## SnCd$_{6}$SiNF [F-43m, No. 216]
DFT-LDA results
cell volume V: 750.4 Å³
number of atoms in the cell: 40

## rock-salt rubidium fluoride [Fm-3m, No. 225]
DFT (PBEsol) results
cell volume (8 atoms): 176.3 Å³

## antiperovskite InEr₃C
r2SCAN meta-GGA results
remark: not the ground state
unit cell volume: 113.9 Å³
number of formula units Z: 1

## SrSnI$_{6}$O$_{18}$ [R-3, No. 148]
r2SCAN meta-GGA results
cell volume (hexagonal axes): 1134 Å³
number of formula units Z: 3

## BiTaS4 [P-6m2]
PBE+D3(BJ) results
unit cell volume (Z = 1): 127.8 Å³

## NbSi$_{3}$C$_{2}$Ge$_{2}$ [Amm2, No. 38]
GFN1-xTB (tight binding) results
remark: doubtful: it relaxed to a cell whose proportions differ from the given one's by over 8%
volume of the unit cell (Z = 2): 261.0 Å³

## ordered Si$_{0.5}$Ge$_{2.5}$Sb$_{4}$ [Pm, No. 6]
DFT (PBEsol) results
cell volume V (14 atoms): 414.2 Å³
volume per atom: 29.58 Å³

## Cd$_{2}$Hg$_{3}$O$_{4}$ [C2/m, No. 12]
r2SCAN meta-GGA results
conventional cell volume (Z = 2): 300.8 Å³

## Cu$_{3}$Bi$_{6}$S$_{10}$I [Pnma, No. 62]
r2SCANh results
volume of the unit cell: 1932 Å³
number of atoms in the cell: 80

## Ga$_{5}$N$_{2}$PAs$_{2}$ [Cm, No. 8]
r2SCAN meta-GGA results
unit cell volume (20 atoms): 340.8 Å³

## RbNaHgF6 [P312]
DFT-LDA results
volume of the unit cell (Z = 1): 157.0 Å³

## Mn2ThO6 [P-31m]
r2SCAN+U results
unit cell volume: 106.4 Å³
number of formula units Z: 1

## CdHgS$_{2}$ [P3m1, No. 156]
DFT (PBEsol) results
unit cell volume: 100.7 Å³
number of formula units Z: 1

## InBP$_{2}$ [R3m, No. 160]
DFT (PBEsol) results
cell volume V (hexagonal axes): 214.4 Å³
number of atoms in the cell: 12

## GaNiMo$_{6}$ [Pm-3, No. 200]
r2SCAN meta-GGA results
cell volume V (Z = 1): 118.1 Å³

## Cs2ThO3 [P63/mcm]
r2SCAN meta-GGA results
unit cell volume (12 atoms): 282.0 Å³